Computed values

RuBi2AlO6 (R-3, No. 148) | r2SCAN | cell volume (hexagonal axes, 30 atoms): 350.1 Å³
La3N2Br3 (C2/m, No. 12) | HSE06 | unit cell volume: 456.0 Å³ | number of formula units Z: 2 | volume per atom: 28.50 Å³